{"compound": "AlB2-type chromium diboride (CrB2)", "system": "+2.25% biaxial strain in the (11-20) plane, other dimensions held", "expt.": "unstrained CrB2 (P6/mmm): Sommerfeld coefficient 13.59 mJ/(mol K²)", "method": "PBEsol+DMFT", "Sommerfeld coefficient γ [mJ/(mol K²)]": 22.923}
{"compound": "FeAl (iron monoaluminide)", "space_group": "No. 63", "method": "PBEsol+DMFT", "Sommerfeld coefficient γ [mJ/(mol K²)]": 29.02}
{"compound": "ZnPd₂Pt₅", "space_group": "No. 139", "system": "-2.4% biaxial strain in the (100) plane", "method": "PBEsol+DMFT", "Sommerfeld coefficient γ [mJ/(mol K²)]": 15.800}
{"compound": "NbTeSe₄", "space_group": "No. 15", "method": "PBEsol+DMFT", "Sommerfeld coefficient γ [mJ/(mol K²)]": 12.222}
{"compound": "CoFeLa", "space_group": "No. 74", "method": "PBEsol+DMFT", "Sommerfeld coefficient γ [mJ/(mol K²)]": 73.71}
{"compound": "SnRu", "space_group": "No. 221", "method": "PBEsol+DMFT", "Sommerfeld coefficient γ [mJ/(mol K²)]": 0.992}
{"compound": "Ti₃B₂O", "space_group": "No. 12", "method": "PBEsol+DMFT", "Sommerfeld coefficient γ [mJ/(mol K²)]": 4.056}
{"compound": "Al₅Ni₃Ru₂", "space_group": "No. 65", "method": "PBEsol+DMFT", "Sommerfeld coefficient γ [mJ/(mol K²)]": 15.08}
{"compound": "TaCo2B4", "space_group": "Immm", "method": "PBEsol+DMFT", "Sommerfeld coefficient γ [mJ/(mol K²)]": 5.691}
{"compound": "NiRu₂Mo₃", "space_group": "No. 187", "method": "PBEsol+DMFT", "Sommerfeld coefficient γ [mJ/(mol K²)]": 14.808}
{"compound": "TaMo₂VS₈", "space_group": "No. 25", "system": "+4.5% shear strain between [010] and [100]", "method": "PBEsol+DMFT", "Sommerfeld coefficient γ [mJ/(mol K²)]": 13.33}
{"compound": "Sn2CoN2", "space_group": "I4/mmm", "method": "PBEsol+DMFT", "Sommerfeld coefficient γ [mJ/(mol K²)]": 31.455}
{"compound": "Pd₂ZrMg", "space_group": "No. 225", "method": "PBEsol+DMFT", "Sommerfeld coefficient γ [mJ/(mol K²)]": 5.636}
{"compound": "(110) AlAuTi surface", "space_group": "No. 107", "system": "8.3 Å film", "method": "PBEsol+DMFT", "Sommerfeld coefficient γ [mJ/(mol K²)]": 12.174}
{"compound": "Mn₃Co₅", "space_group": "No. 25", "method": "PBEsol+DMFT", "Sommerfeld coefficient γ [mJ/(mol K²)]": 51.288}
{"compound": "Ir₃Ru₃W₂", "space_group": "No. 187", "method": "PBEsol+DMFT", "Sommerfeld coefficient γ [mJ/(mol K²)]": 9.000}